With PBEsol, we obtain for LaPdInGa (Cmmm, #65) a unit cell volume (16 atoms) of 360.6 Å³.
With MACE-MPA-0 (machine-learned potential), we obtain for Ca2Nb2O7 (C2/m, #12) a unit cell volume (Z = 2) of 366.8 Å³.